Computed values

r²SCAN gives Li4CrVTe2O12 (P1, no. 1) a magnitude of e²qQ/h at the V site of 3.54 MHz and a highest nuclear quadrupole resonance frequency of vanadium of 0.754 MHz. r²SCAN gives Ge2Te5 (C2/m, no. 12) (shear strain of +1.8% between the [100] and [010] directions) a strain energy Es of 0.452 meV per atom and a shear component of the stress tensor of 0.240 GPa.